{"compound": "Mg1 S1 Se1 Zn1", "space_group": "Cc", "method": "r²SCAN", "unit cell volume [Å³]": 363.6, "number of atoms in the cell": 16, "volume per atom [Å³]": 22.73}